First-principles data

When TlLaMgTe3 [Cmcm] is calculated with r2SCAN+rVV10, the minimum Mg–Te interatomic distance is 2.76 Å, the minimum La–Te interatomic distance is 3.22 Å and the minimum Tl–Te interatomic distance is 3.54 Å.
We ran r²SCAN on monoclinic GdIn₃S₆ [P2₁/m, #11] and found that its minimum In–S interatomic distance is 2.54 Å and its minimum Gd–S interatomic distance is 2.77 Å.
When orthorhombic Sr₂Ag₃Sn [Pmc2₁, #26] is calculated with r²SCAN, the minimum Ag–Sn interatomic distance is 2.79 Å, the distance between nearest silver atoms is 2.84 Å and the minimum Sr–Ag interatomic distance is 3.33 Å.
We ran r2SCAN+U on monoclinic VAs₂O₇ [P2₁, #4] and found that its minimum As–O interatomic distance is 1.66 Å and its minimum V–O interatomic distance is 1.88 Å.
We ran r²SCAN on hexagonal Ni₂HfSn [P6₃/mmc, #194] and found that its minimum Ni–Sn interatomic distance is 2.55 Å and its minimum Ni–Hf interatomic distance is 2.75 Å.
When tetragonal Ba₃MgIn₂ [P4/mmm, #123] is calculated with r²SCAN, the minimum Ba–In interatomic distance is 3.66 Å and the minimum Ba–Mg interatomic distance is 3.83 Å.
When ScNb2Pd9 [P4/mmm] is calculated with r²SCAN, the minimum Nb–Pd interatomic distance is 2.74 Å, the distance between nearest palladium atoms is 2.77 Å and the minimum Sc–Pd interatomic distance is 2.79 Å.
We ran r²SCAN on orthorhombic Ti [Ibam, #72] and found that its distance between nearest titanium atoms is 2.72 Å.
We ran r²SCAN on tetragonal Y₂Ni₄InGa₃ [P-4m2, #115] and found that its minimum Ni–Ga interatomic distance is 2.33 Å, its minimum Ni–In interatomic distance is 2.53 Å and its minimum Y–Ni interatomic distance is 3.10 Å.
When orthorhombic Cs₂RbInBi₂ [Ibam, #72] is calculated with r2SCAN+rVV10, the minimum In–Bi interatomic distance is 3.01 Å, the minimum Rb–Bi interatomic distance is 3.66 Å and the minimum Cs–Bi interatomic distance is 3.82 Å.
We ran r²SCAN on rhombohedral SrBi₂HfO₆ [R3, #146] and found that its minimum Hf–O interatomic distance is 2.04 Å, its minimum Bi–O interatomic distance is 2.22 Å and its minimum Sr–O interatomic distance is 2.41 Å.
When rhombohedral U₄PuO₁₀ [R-3m, #166] is calculated with r2SCAN+U, the minimum U–O interatomic distance is 2.26 Å and the minimum Pu–O interatomic distance is 2.38 Å.